Calculated properties

HSE06 predicts that C8H11N3O6S (P-1) has a calculated least direct gap of 4.21 eV and a calculated band gap with spin-orbit coupling of 4.21 eV.
HSE06 predicts that N on O's site in TiSn3O8 (Immm) (site 4h at 0 0.2 0.5) has an emission width at 300 K (hole capture at charge -1) of 0.66 eV.
r²SCAN+rVV10 gives ordered NbTe<sub>0.5</sub>S<sub>1.5</sub> (Pm, #6) a mean on site force constant (Nb) of 227 N/m, a mean on site force constant (Te) of 136 N/m and a mean on site force constant (S) of 151 N/m.
PET-MAD-S 1.6 (machine-learned potential) predicts that Cs2RbRhCl6 (Fm-3m) has a lowest optical phonon at the zone centre (negative if imaginary) of 10.29 cm⁻¹.
r2SCAN predicts that Cd(HF)(AsF<sub>6</sub>)<sub>2</sub> (P2<sub>1</sub>/c, #14) has a mean Bader basin volume (Cd) of 13.2 Å³, a mean Bader basin volume (As) of 5.0 Å³, a mean Bader basin volume (H) of 1.3 Å³ and a mean Bader basin volume (F) of 14.4 Å³.
As measured, Ga2S3 (β, monoclinic, Cc) has a size of the birefringence of 0.0239 (single crystal). As measured, Ga2S3 (γ, F-43m) has an electronic permittivity of 5.8 (298 K, infrared reflectivity). r²SCAN shifted to the HSE06 gap gives Ga2S3 (Imm2) a refractive index at long wavelengths of 2.34, an electronic permittivity of 5.48, a refractive index at 589 nm of 2.45, a birefringence at long wavelengths of 0.053, a birefringence at 589 nm of 0.053 and an onset of direct absorption at 1 per μm of 2.99 eV.
r²SCAN+U+rVV10 predicts that RbMnBr<sub>2</sub>Cl (R-3m, #166) has a magnetic moment of 0.00 μB per atom.
r²SCAN, corrected for spin-orbit coupling gives Ba<sub>2</sub>BiInSe<sub>5</sub> (barium bismuth indium selenide) (Cmc2<sub>1</sub>, #36) a calculated least direct gap of 1.56 eV.